BiAg (Pmma, No. 51) by optB86b-vdW -> magnetic moment 0.00 μB/formula unit
BaCaRu2O6 (Imm2) by AM05 (remark: another spin order may be lower) -> magnetic moment 3.12 μB/formula unit